1. NiZn₂Al (#194): r²SCAN real relative permittivity (n² − k²) at 633 nm 5.0, optical dielectric constant (imaginary part, 633 nm) 14
2. P6/mmm YSi2(10-10) on Fm-3m Cu(100), fit 3: r2SCAN+rVV10 separation work 2.85 J/m², minimum distance across the interface d_min 2.23 Å, contact potential 0.0305 eV
3. FrCrS2 (R-3m), spins tetrahedral: BLYP+U (remark: doubtful) energy relative to the ferromagnetically initialized state 56.13 meV per Cr atom
4. Ag₃In/AlGaN₂(101̄0) metal-semiconductor junction: r2SCAN with HSE06 band edges (remark: this method failed its lab check) ΦBn 2.07 eV, ΦBp 2.11 eV